Calculated properties

K2ZnSiTe4 (space group I-42m)
functional: r2SCAN, harmonic, at constant volume
harmonic heat capacity at 298 K by r2SCAN: 191.2 J/(mol K)

Y3Ag2Zn (space group P4/mmm)
functional: r²SCAN
energy above hull: 0.0 meV/atom
cohesive energy: 3.61 eV/atom
states at Fermi level: 0.63 per eV per atom
unenhanced Sommerfeld coefficient: 8.88 mJ/(mol K²)
density: 6.48 g/cm³

a-(Al2O3)0.39(SiO2)0.412(Li2O)0.081(SrO)0.118
functional: r2SCAN+rVV10
remark: a learned potential made the glass
vibrational entropy at 300 K: 1.79 k_B per atom
zero-point energy: 91.5 meV/atom

ZnBeO2 (space group Pna21)
functional: r2SCAN, harmonic, at constant volume
harmonic heat capacity at 298 K by r2SCAN: 65.6 J/(mol K)

scheelite ZrGeO4, pressure: 10 GPa
functional: PET-OMAD-S (machine-learned potential)
lowest optical phonon at the zone centre (negative if imaginary): 161.1 cm⁻¹
mean linear thermal expansion coefficient at 300 K: 3.473 10⁻⁶/K
mean Grüneisen parameter at 300 K: 0.923
heat capacity at constant pressure at 300 K: 106.08 J/(mol K)
entropy at 298.15 K: 92.64 J/(mol K)

Ca2YZn6 (space group P6/mmm)
functional: r²SCAN
energy above hull: 35 meV/atom
cohesive energy: 2.23 eV/atom
states at Fermi level: 0.72 per eV per atom
unenhanced Sommerfeld coefficient: 15.30 mJ/(mol K²)
density: 4.97 g/cm³

orthorhombic BiF3
functional: r²SCAN
vibrational entropy (50 K): 12.8 J/(mol K)
vibrational entropy (100 K): 39.6 J/(mol K)
vibrational entropy (200 K): 87.6 J/(mol K)
vibrational entropy (298 K): 122.0 J/(mol K)
vibrational entropy (600 K): 188.0 J/(mol K)
vibrational entropy (1000 K): 238.4 J/(mol K)
observed: BiF3 (phase not stated): standard entropy = 122.6 J/(mol K) (298.15 K)

AlB2-type MgB2 (space group P6/mmm)
functional: GGA-PBEsol
entropy at 298.15 K: 34.80 J/(mol K)
observed: standard entropy = 8.6 cal/(mol K) (298 K)